DFT results

r²SCAN gives a V_Ba^0 center in tetragonal Ba2HfO4 (I4/mmm, #139) (barium chemical potential at its upper limit) a defect formation energy of 8.5 eV. OFR2 predicts that a V_Y^0 center in orthorhombic yttrium fluoroselenide (YSeF) (Pnma, #62) (24-atom supercell, elemental reference states) (remark: doubtful: it includes the strain energy of another functional's geometry) has a defect formation energy of 8.4 eV. PET-MAD-S 1.6 (machine-learned potential) gives a neutral Se-on-Te antisite (site 1 of 2) in Fr3TeSe (P3) (30-atom cell, from the pure elements) (remark: doubtful: it relaxed to a cell whose proportions differ from the given one's by over 8%) a defect formation energy of 0.0 eV. GGA-PBEsol predicts that a V_Nb^0 center in hexagonal Nb2RhAl3 (P6_3/mmc, #194) (36-atom supercell, elemental reference states) has a defect formation energy of 3.6 eV. r²SCAN gives a V_F^0 center in ReO3-type aluminum fluoride (fluorine chemical potential at its upper limit) a defect formation energy of 7.3 eV. r²SCAN predicts that a V_Ce^0 center in triclinic CeHf3O8 (P1, #1) (cerium chemical potential at its upper limit) has a defect formation energy of 15.1 eV. r²SCAN gives a V_Al^0 center in CrB-type ZrAl (aluminum chemical potential at its upper limit) a defect formation energy of 2.9 eV. GGA-PBEsol predicts that a V_S^0 center (site 1 of 3) in orthorhombic NaAlP2S6 (Fdd2, #43) (40-atom supercell, elemental reference states) has a defect formation energy of 1.1 eV. GGA-PBEsol predicts that a neutral As vacancy in RuAsP (P2/m) (24-atom cell, from the pure elements) has a defect formation energy of 3.4 eV. r²SCAN gives a V_Lu^0 center in cubic CaLu2O4 (Fd-3m, #227) (28-atom supercell, elemental reference states) a defect formation energy of 13.7 eV. r²SCAN predicts that a V_Zn^0 center in cubic Zr4Zn2N (Fd-3m, #227) (zinc chemical potential at its upper limit) has a defect formation energy of 1.5 eV. r²SCAN+rVV10 gives a V_Mn^0 center (site 1 of 3) in rhombohedral Mn3WO6 (R3, #146) (40-atom supercell, elemental reference states) (remark: doubtful: it includes the strain energy of another functional's geometry) a defect formation energy of 2.9 eV.